Calculated properties

Formula & Space group & System & Method & Frequency at 50% cumulative lattice thermal conductivity [cm⁻¹] & Frequency at 90% cumulative lattice thermal conductivity [cm⁻¹] \\
\hline
rhombohedral Cu$_{2}$MgO$_{4}$ & R3m & T = 600 K & r2SCAN meta-GGA & 72 & 179 \\
tetragonal Rb$_{2}$UO$_{4}$ & I4/mmm & T = 300 K & r2SCAN meta-GGA & 59 & 377 \\
trigonal BaRhRuO$_{6}$ & P312 & T = 300 K & r2SCAN meta-GGA & 66 & 266 \\